Calculated properties

crystal, symmetry, theory, result
AgAlO2 (10-10) covered by rhombohedral MoS2 (0001), -, r2SCAN+rVV10 with HSE06 band edges, valence band lineup (MoS2 measured from AgAlO2) 0.862 eV; conduction band lineup (MoS2 measured from AgAlO2) -0.603 eV
Se3Sn2Tl2, "C2/m, monoclinic", r2SCAN+rVV10, imaginary dielectric function ε_2 (interband only) at 0.5 eV 0.17; imaginary dielectric function ε_2 (interband only) at 0.75 eV 0.58; imaginary dielectric function ε_2 (interband only) at 1 eV 1.9; imaginary dielectric function ε_2 (interband only) at 1.25 eV 4.9; imaginary dielectric function ε_2 (interband only) at 1.5 eV 8.8; imaginary dielectric function ε_2 (interband only) at 2 eV 17